We ran r²SCAN on BaAu<sub>4</sub>Al<sub>8</sub>Si [I4/mmm, No. 139] and found that its calculated band gap is 0.00 eV.
When the (010) surface of V<sub>5</sub>Ni [Cmmm, No. 65] (6.0 Å film) is calculated with HSE06, the calculated band gap is 0.00 eV.
When Ga vacancy in GaS [R-3m] is calculated with HSE06 (remark: further charges may be stable), the transition level above valence band (0/-1) is 0.10 eV, the transition level below conduction band (0/-1) is 2.32 eV, the transition level above valence band (-1/-3) is 2.13 eV and the transition level below conduction band (-1/-3) is 0.28 eV.
We ran r2SCAN+rVV10 on a film of hexagonal Pt<sub>2</sub>Si<sub>3</sub> (10-10) on chalcopyrite AgAlTe<sub>2</sub> (103) (remark: this method failed a lab check: work of separation) and found that its work of separation is 0.97 J/m².
When KGeTe<sub>3</sub> [P-1, No. 2] is calculated with r2SCAN+rVV10, the calculated band gap is 0.88 eV.
We ran r²SCAN on Sc3Ag2Zn [P4/mmm] (on the lattice of Sc3Cu2Zn) and found that its lowest optical phonon at the zone centre (negative if imaginary) is 93.18 cm⁻¹.
We ran r2SCAN+SOC on Y<sub>3</sub>CuSiS<sub>7</sub> [P6<sub>3</sub>, No. 173] and found that its valence spin splitting is 29 meV and its conduction spin splitting is 0.00 meV.
When the (010) surface of Mg<sub>2</sub>Cd<sub>3</sub>S<sub>5</sub> [Imm2, No. 44] (10.2 Å film) is calculated with PBEsol, the calculated band gap is 1.90 eV.
When BaLaCuSe<sub>2</sub>S [Cmcm, No. 63] is calculated with r2SCAN+SOC, the undoped Seebeck coefficient with scattering by density of states (900 K) is -774 μV/K.
When CeFeSiN [P4/nmm, No. 129] is calculated with r²SCAN, the resistivity times mean free path along worst axis is 48.3 ×10⁻¹⁶ Ω m² and the spin polarisation of current is 29 %.
When amorphous 42.6ZrO<sub>2</sub>-39.1HfO<sub>2</sub>-18.3Ta<sub>2</sub>O<sub>5</sub> (mol%) is calculated with r²SCAN (remark: a learned potential made the glass), the static dielectric constant is 19.128.
When Mg<sub>7</sub>Au<sub>2</sub>Sn [R-3m, No. 166] is calculated with r²SCAN, the volume is 20.7 Å³ per atom.
When La2ZnNiO6 [P21/c] is calculated with HSEsol, the calculated least direct gap is 2.55 eV, the calculated band gap with spin-orbit coupling is 2.21 eV, the density is 7.42 g/cm³ and the energy above competing phases is 6 meV/atom.
When CaPtN [P4<sub>2</sub>/mmc, No. 131] (+1.5% biaxial strain in the (110) plane) is calculated with r2SCAN+SOC, the volume is 17.0 Å³ per atom.
When the (103) surface of Y<sub>2</sub>Ir<sub>2</sub>Ga [Immm, No. 71] is calculated with r²SCAN, the work function is 3.38 eV.
When MnBe<sub>4</sub>Al [P6<sub>3</sub>mc, No. 186] is calculated with r²SCAN, the calculated band gap is 0.00 eV.
When NiFeV<sub>4</sub>O<sub>12</sub> [C2, No. 5] is calculated with r2SCAN+U, the mean electron mass is 7.50 electron masses.
We ran optPBE-vdW on Bi<sub>6</sub>O<sub>8</sub>S [R-3, No. 148] and found that its volume is 18.4 Å³ per atom.
We ran r2SCAN+rVV10 on tetragonal Cu2ZnGeS4(001) on an orthorhombic Sb2S3(100) substrate and found that its work of separation is 0.361 J/m², its shortest distance across is 2.24 Å and its interface dipole is 0.512 eV.
We ran r2SCAN with HSE06 band edges on a silicon-on-magnesium antisite in high-pressure clinoenstatite (magnesium metasilicate) (site 4e at 0 0.1 0.25) (remark: further charges may be stable) and found that its zero phonon line (hole capture at charge 0) is 4.72 eV, its relaxation energy (hole capture at charge 0) is 1.74 eV, its mean phonon energy (hole capture at charge 0) is 73 meV, its lower bound on the Huang Rhys factor (hole capture at charge 0) is 23.7, its classical barrier to nonradiative capture (hole capture at charge 0) is 1.28 eV and its emission peak if radiative (hole capture at charge 0) is 2.98 eV.
When NiRhPdAl [F-43m, No. 216] is calculated with r²SCAN, the log moment slope with log volume is 1.09 and the hydrostatic bulk modulus is 200 GPa.
We ran GW (G0W0 from HSE06) on MgHg4Te5 [I-4m2] and found that its calculated least direct gap is 0.66 eV, its quasiparticle weight at valence top is 0.74 and its quasiparticle weight at conduction bottom is 0.76.
When ZrCo<sub>3</sub>Ga<sub>2</sub> [P-3m1, No. 164] is calculated with r²SCAN, the volume is 13.2 Å³ per atom.
We ran r²SCAN on NbS [Pnma] and found that its elastic constant (C11) is 217 GPa, its elastic constant (C12) is 81.7 GPa, its elastic constant (C13) is 131 GPa, its elastic constant (C22) is 206 GPa, its elastic constant (C23) is 60.1 GPa and its elastic constant (C33) is 219 GPa.